With r2SCAN with HSE06 band edges, we obtain for Ca_Y in yttrium fluoride YF3 (P6_3/m) (growth conditions most conducive to defect formation) (remark: further charges may be stable) a formation energy with the Fermi level at midgap of -1.64 eV.

Calculations on Nb_W in yttrium tungsten nitride YWN3 (C2/c) with r2SCAN with HSE06 band edges (remark: further charges may be stable) yield a (3+/-) charge transition level above the VBM of 0.97 eV and a (3+/-) charge transition level below the CBM of 2.40 eV.